Calculated properties

According to r2SCAN+rVV10, defect chalcopyrite ZnGa2Se4 in I-4 has a binding energy of a hydrogen-like donor of 25.3 meV, an orbital radius of a hydrogen-like donor of 29.1 Å and a static permittivity that screens a point charge of 9.8.